Calculated properties

r2SCAN run on hexagonal Mn12P7Sm2 (space group P-6) finished: samarium 5d density of states at the Fermi energy per eV per samarium atom = 0.48, manganese 3d density of states at the Fermi energy per eV per manganese atom = 0.65, phosphorus 3p density of states at the Fermi energy per eV per phosphorus atom = 0.093
r2SCAN+rVV10 with HSE06 band edges run on MgSnAsP (space group I212121), Mg on Sn's site, in the growth that favours it most (remark: further charges may be stable) finished: defect formation energy ΔHD,q (q = -1, EF = EV) = 2.62 eV, defect formation energy ΔHD,q (q = -2, EF = EV) = 3.35 eV
r2SCAN+rVV10 run on tetragonal CaLa4Se5 (space group I4/m) finished: heat of formation = -2.26 eV/atom
PBEsol run on Cs2InBiBr6 (space group Fm-3m), -1% biaxial strain in the (001) plane finished: volume = 38.9 Å³ per atom
r2SCAN run on antifluorite Rb2O (space group Fm-3m), (110) surface finished: surface energy γ = 0.28 J/m²
r2SCAN run on tetragonal Cu5Pd2Rh (space group I4/mmm) finished: maximum ρλ over the transport axes = 14.6 ×10⁻¹⁶ Ω m², current spin polarisation P = 29 %
r2SCAN run on cubic Au4InSr (space group F-43m) (remark: metallic, and in good metals electrons carry most of the heat) finished: carrier thermal conductivity LσT at 300 K calculated with PBEsol = 12 W/(m K), Pugh ratio (K/G) = 6.11, speed of sound (longitudinal) = 2.91 km/s, shear wave velocity = 1.07 km/s, vm = 1.21 km/s, Debye characteristic temperature = 130 K, minimum phonon thermal conductivity = 0.37 W/(m K)
r2SCAN run on tetragonal Ca2Ga4Pd3Sn (space group P-4m2) finished: calcium 3d density of states at the Fermi energy per eV per calcium atom = 0.37, palladium 4d density of states at the Fermi energy per eV per palladium atom = 0.24, gallium 4s density of states at the Fermi energy per eV per gallium atom = 0.060, gallium 4p density of states at the Fermi energy per eV per gallium atom = 0.50, tin 5s density of states at the Fermi energy per eV per tin atom = 0.031, tin 5p density of states at the Fermi energy per eV per tin atom = 0.25